DFT results

crystal  symmetry  method  result
CuSSe2SnY  Cmcm  DFT (r2SCAN)  energy above hull (E_hull) 67 meV per atom; E_coh 4.32 eV atom⁻¹; theoretical density 5.65 g/cm³; ΔEf with SOC -1.105 eV atom⁻¹
BiRuTe  P21/c  DFT (r2SCAN)  energy above hull (E_hull) 0.0 meV per atom; E_coh 3.84 eV atom⁻¹; theoretical density 10.26 g/cm³; ΔEf with SOC -0.181 eV atom⁻¹
K2SO3  P-3m1  DFT (r2SCAN)  energy above hull (E_hull) 86 meV per atom; E_coh 4.06 eV atom⁻¹; theoretical density 2.47 g/cm³
BrCl4Rb  P-1  r²SCAN+rVV10  energy above hull (E_hull) 22 meV per atom; E_coh 2.16 eV atom⁻¹; theoretical density 2.75 g/cm³